DFT results

Compound	Space group	Method	Result
CaAg2GeSi	I4mm	DFT (LDA)	density of electronic states g(E) within roughly 0.2 eV on either side of the Fermi level 0.267 states/eV per atom
Co3FeLu4C4	P-4m2, No. 115	DFT-PBEsol	incompressibility 158 GPa
Hg5AgO6	P-1, No. 2	hybrid DFT (HSE06)	computed minimum vertical gap between the valence and conduction bands 1.53 eV; computed energy gap including spin-orbit interaction 1.37 eV
HgMg2I4	R-3m, No. 166	hybrid DFT (HSE06)	computed band gap 3.45 eV